tetragonal Sr2ZnGa4Ge3 (P-4m2, #115) was studied in r²SCAN, where its unscreened Drude plasma energy equals 5.12 eV, its smallest eigenvalue of the unscreened plasma frequency tensor equals 1.24 eV, its lowest-energy plasmon equals 13.29 eV, its negative of the ratio of the real to the imaginary part of the permittivity at 633 nm equals 0.00, its solar absorptance αs (opaque) equals 37 % and its luminous transmittance T_lum for a 10 nm thin film equals 18 %. Within r²SCAN, hexagonal Sr5In2Al3Sn (P-6m2, #187) is found to have an unscreened Drude plasma energy of 2.32 eV, a smallest eigenvalue of the unscreened plasma frequency tensor of 2.27 eV, a lowest-energy plasmon of 11.13 eV, a solar absorptance αs (opaque) of 46 %, a luminous transmittance T_lum for a 10 nm thin film of 25 % and a hyperbolic spectral bandwidth Δ(ħω) of 0.00 eV. L12 PdAu3 (Pm-3m) was studied in r²SCAN, where its unscreened Drude plasma energy equals 7.27 eV, its lowest-energy plasmon equals 21.41 eV, its negative of the ratio of the real to the imaginary part of the permittivity at 633 nm equals 0.46, its solar absorptance αs (opaque) equals 34 %, its luminous transmittance T_lum for a 10 nm thin film equals 33 % and its interband ε2 averaged over 800–2500 nm equals 10. Within r²SCAN, tetragonal Ca2TaPt4Ga3 (P-4m2, #115) is found to have an unscreened Drude plasma energy of 2.44 eV, a smallest eigenvalue of the unscreened plasma frequency tensor of 1.28 eV, a lowest-energy plasmon of 13.78 eV, a negative of the ratio of the real to the imaginary part of the permittivity at 633 nm of 0.16, a solar absorptance αs (opaque) of 43 % and a luminous transmittance T_lum for a 10 nm thin film of 25 %. Within r²SCAN, cubic MgNiRhSb (F-43m, #216) is found to have an unscreened Drude plasma energy of 5.71 eV, a lowest-energy plasmon of 18.03 eV, a solar absorptance αs (opaque) of 46 %, a luminous transmittance T_lum for a 10 nm thin film of 31 % and an interband ε2 averaged over 800–2500 nm of 7.6. orthorhombic La2AuGa (Amm2, #38) was studied in r²SCAN, where its unscreened Drude plasma energy equals 2.91 eV, its smallest eigenvalue of the unscreened plasma frequency tensor equals 2.26 eV, its lowest-energy plasmon equals 12.20 eV, its negative of the ratio of the real to the imaginary part of the permittivity at 633 nm equals 0.25, its solar absorptance αs (opaque) equals 41 % and its luminous transmittance T_lum for a 10 nm thin film equals 30 %. Within r²SCAN, cubic ScCoBi (F-43m, #216) is found to have an unscreened Drude plasma energy of 2.47 eV, a lowest-energy plasmon of 14.77 eV, a solar absorptance αs (opaque) of 56 %, a luminous transmittance T_lum for a 10 nm thin film of 29 % and an interband ε2 averaged over 800–2500 nm of 14. monoclinic Sr2Zn3Al (Cm, #8) was studied in r²SCAN, where its unscreened Drude plasma energy equals 3.54 eV, its smallest eigenvalue of the unscreened plasma frequency tensor equals 2.83 eV, its lowest-energy plasmon equals 11.10 eV, its negative of the ratio of the real to the imaginary part of the permittivity at 633 nm equals 0.41, its solar absorptance αs (opaque) equals 38 % and its luminous transmittance T_lum for a 10 nm thin film equals 26 %. Ag2Au (C2/m) was studied in r²SCAN, where its unscreened Drude plasma energy equals 8.10 eV, its smallest eigenvalue of the unscreened plasma frequency tensor equals 7.65 eV, its negative of the ratio of the real to the imaginary part of the permittivity at 633 nm equals 4.2, its solar absorptance αs (opaque) equals 15 %, its luminous transmittance T_lum for a 10 nm thin film equals 55 % and its hyperbolic spectral bandwidth Δ(ħω) equals 0.00 eV. Sr2Mg6In3 (P-62m) was studied in r²SCAN, where its unscreened Drude plasma energy equals 3.67 eV, its smallest eigenvalue of the unscreened plasma frequency tensor equals 2.92 eV, its lowest-energy plasmon equals 10.38 eV, its negative of the ratio of the real to the imaginary part of the permittivity at 633 nm equals 0.48, its solar absorptance αs (opaque) equals 34 % and its luminous transmittance T_lum for a 10 nm thin film equals 29 %. Au4Sb (Imma) was studied in r²SCAN, where its unscreened Drude plasma energy equals 5.35 eV, its smallest eigenvalue of the unscreened plasma frequency tensor equals 4.26 eV, its lowest-energy plasmon equals 11.52 eV, its negative of the ratio of the real to the imaginary part of the permittivity at 633 nm equals 0.37, its solar absorptance αs (opaque) equals 31 % and its luminous transmittance T_lum for a 10 nm thin film equals 19 %. Y2Rh12P7 (P-3) was studied in r²SCAN, where its unscreened Drude plasma energy equals 2.34 eV, its smallest eigenvalue of the unscreened plasma frequency tensor equals 1.93 eV, its lowest-energy plasmon equals 20.56 eV, its solar absorptance αs (opaque) equals 48 %, its luminous transmittance T_lum for a 10 nm thin film equals 22 % and its hyperbolic spectral bandwidth Δ(ħω) equals 0.00 eV. Within r²SCAN, tetragonal Pd6SnTeS (I4mm, #107) is found to have an unscreened Drude plasma energy of 3.41 eV, a smallest eigenvalue of the unscreened plasma frequency tensor of 2.33 eV, a lowest-energy plasmon of 13.67 eV, a negative of the ratio of the real to the imaginary part of the permittivity at 633 nm of 0.48, a solar absorptance αs (opaque) of 38 % and a luminous transmittance T_lum for a 10 nm thin film of 26 %. Within r²SCAN, orthorhombic Sc2Pd5Zn (Pbam, #55) is found to have an unscreened Drude plasma energy of 2.02 eV, a smallest eigenvalue of the unscreened plasma frequency tensor of 1.85 eV, a lowest-energy plasmon of 9.91 eV, a solar absorptance αs (opaque) of 43 %, a luminous transmittance T_lum for a 10 nm thin film of 13 % and a hyperbolic spectral bandwidth Δ(ħω) of 0.00 eV. cubic PdPtCu4 (F-43m, #216) was studied in r²SCAN, where its unscreened Drude plasma energy equals 6.28 eV, its lowest-energy plasmon equals 7.32 eV, its negative of the ratio of the real to the imaginary part of the permittivity at 633 nm equals 0.39, its solar absorptance αs (opaque) equals 34 %, its luminous transmittance T_lum for a 10 nm thin film equals 19 % and its interband ε2 averaged over 800–2500 nm equals 19. Ba2AuIn (P4/mmm) was studied in r²SCAN, where its unscreened Drude plasma energy equals 3.59 eV, its smallest eigenvalue of the unscreened plasma frequency tensor equals 2.52 eV, its lowest-energy plasmon equals 8.77 eV, its negative of the ratio of the real to the imaginary part of the permittivity at 633 nm equals 0.42, its solar absorptance αs (opaque) equals 40 % and its luminous transmittance T_lum for a 10 nm thin film equals 40 %.